DFT results

[HSE] ordered BaSn0.5Ge0.5 [C2]: density of states within about 0.4 eV of the Fermi level = 0.306 states/eV per atom
[SG4] Y2AgGe2 [P4/mbm]: density of states within about 0.4 eV of the Fermi level = 0.461 states/eV per atom
[HISS] D03 Fe3Ga (remark: doubtful: the average over energy may be far from the value at the Fermi level itself, and can even change the other way): density of states within about 0.4 eV of the Fermi level = 0.351 states/eV per atom, spin polarisation near the Fermi level = -42.39 %
[r²SCAN] VCoSiGe [Pmm2], superlattice with 1/1 periodicity: density of states within about 0.4 eV of the Fermi level = 0.692 states/eV per atom